{"compound": "Ca4Pd4Si3", "space_group": "C2/c", "system": "(001) facet, terminated by Pd over Si", "method": "DFT-r2SCAN", "work function [eV]": 2.66}
{"compound": "beta-N4Si3", "system": "point defect Al(Si)", "method": "r2SCAN with HSE06 band edges", "zero phonon line (electron capture at charge 0) [eV]": 4.90, "mean phonon energy (electron capture at charge 0) [meV]": 90, "emission peak if radiative (electron capture at charge 0) [eV]": 4.14}